Pd$_5$GaP in P4/mmm / r²SCAN / density of states at the Fermi level: 0.12 per eV per atom
BaRhAl$_4$ in Pmma / r²SCAN / density of states at the Fermi level: 0.32 per eV per atom